Calculations on CdSnAsP (Cc) with HSE06+SOC yield an undoped electrical conductivity over relaxation time along the best-conducting direction at 600 K of 0.0021 ×10¹⁸ per Ω m s, an undoped electrical conductivity over relaxation time along the best-conducting direction at 900 K of 0.045 ×10¹⁸ per Ω m s, an undoped electrical conductivity normalised by relaxation time τ (second principal axis, 600 K) of 0.0018 ×10¹⁸ per Ω m s, an undoped electrical conductivity normalised by relaxation time τ (second principal axis, 900 K) of 0.041 ×10¹⁸ per Ω m s, an intrinsic conductivity per relaxation time σ/τ at 600 K along the least conductive axis of 0.0018 ×10¹⁸ per Ω m s and an intrinsic conductivity per relaxation time σ/τ at 900 K along the least conductive axis of 0.040 ×10¹⁸ per Ω m s.

With r²SCAN, we obtain for BaC8 (P6/mmm) a ΔHf of -0.10 eV per atom.

Calculations on Ge1 O6 Ti1 V1 (P42nm, #102) with r²SCAN+U yield an energy above the hull (EAH) of 16 meV atom⁻¹ and a D_calc of 5.00 g/cm3.

Calculations on Al1 Mg5 Ni6 (Immm, #71) with r²SCAN yield an atomic volume of 13.4 Å³ per atom.